Calculations on a (110) slab of Heusler AlCo2Nb in No. 225 (8.3 Å film) with PBEsol+DMFT yield a Sommerfeld constant of 13.332 mJ/(mol K²).

Calculations on Co2Y5Te in No. 140 with r²SCAN yield an energy above the convex hull of 55 meV atom⁻¹, an energy of cohesion of 4.45 eV per atom, a Fermi-level density of states of 0.59 per eV per atom, an unrenormalised electronic heat capacity coefficient of 11.20 mJ/(mol K²), a calculated density of 5.79 g/cm^3 and a formation enthalpy with spin-orbit coupling of -0.411 eV per atom.

With r²SCAN+rVV10, we obtain for Sb (elemental antimony) in No. 141 an energy above the convex hull of 159 meV atom⁻¹, an energy of cohesion of 2.64 eV per atom, a Fermi-level density of states of 0.51 per eV per atom, an unrenormalised electronic heat capacity coefficient of 1.20 mJ/(mol K²), a calculated density of 7.06 g/cm^3 and a formation enthalpy with spin-orbit coupling of 0.161 eV per atom. When Sb (R-3m) is measured, the cohesive energy is 60.8 kcal/mol (298 K, heat of sublimation) and the Sommerfeld coefficient is 0.11 mJ/(mol K²) (low-temperature heat capacity). When Sb (amorphous, IV explosive) is measured, the formation enthalpy is 2.54 kcal/mol (298 K). When Sb (hexagonal, R-3m) is measured, the density is 6.69 g/cm³ (293 K).

Calculations on Ca3Zn4Sn4 in Immm with r²SCAN yield an energy above the convex hull of 32 meV atom⁻¹, an energy of cohesion of 2.75 eV per atom, a Fermi-level density of states of 0.16 per eV per atom, an unrenormalised electronic heat capacity coefficient of 4.2 mJ/(mol K²), a calculated density of 5.58 g/cm^3 and a formation enthalpy with spin-orbit coupling of -0.458 eV per atom.